First-principles data

Boltzmann equation in r2SCAN+rVV10, with Sn's mass set to 72.6 run on chalcopyrite BeSnAs2 (I-42d), temperature: 300, mass of: Sn, mass: 72.6 finished: Tr(κ_ph)/3 at room temperature from the phonon Boltzmann equation at the r2SCAN level, with one atomic species assigned a different mass = 31.05 W/(m K), maximum directional κ_L at room temperature from the r2SCAN phonon Boltzmann transport equation with one element's mass modified = 32.73 W/(m K), smallest principal component of the lattice thermal conductivity tensor at room temperature from the Boltzmann transport equation with r²SCAN and a modified mass for one element = 27.70 W/(m K), lattice thermal conductivity anisotropy κ_max/κ_min at room temperature with one element's mass changed (BTE, r2SCAN) = 1.18, r2SCAN BTE isotope-pure κ_ph at room temperature, averaged over directions, with one element assigned a different mass = 31.93 W/(m K), r²SCAN BTE mode-averaged phonon linewidth normalized by frequency at room temperature with mass substitution on one element = 0.33 %